Simulation summary

Task: estimate the r2SCAN+rVV10 result for marcasite-type OsTe2 (elements: metals).
Answer: energy of the cheapest swap of two unlike atoms 5.22 eV

Task: estimate the r2SCAN result for RaAg2SnS4 in I222 (elements: metals).
Answer: energy of the cheapest swap of two unlike atoms 1.34 eV